DFT results

According to r²SCAN, InHf4MgN2 [P-6m2] has an electrons per atom (filled shells, N 2p) of 4.0 and a band centre from the Fermi level (filled shells, N 2p) of -5.87 eV.